Q: What does r²SCAN give for hexagonal Ti$_{5}$Si$_{3}$C [P6$_{3}$/mcm]?
A: The volume of the conventional unit cell (Z = 2) is 247.9 Å³ and the volume per atom is 13.77 Å³.